DFT results

According to PBE, BaGeO3 (barium germanate) [P63mc] has a cell volume V of 149.4 Å³ and a number of atoms in the cell of 10.

At the HISS level, AuCuAg2 [P4/mmm] shows a cell volume V of 65.12 Å³ and a number of formula units Z of 1.

At the r2SCAN+rVV10 level, LiBaSeF [P4/nmm] shows a cell volume V (Z = 2) of 169.6 Å³ and a volume per atom of 21.20 Å³.

At the r2SCAN level, CsY2AsS2 [P-3m1] shows a cell volume V of 166.4 Å³ and a number of atoms in the cell of 6.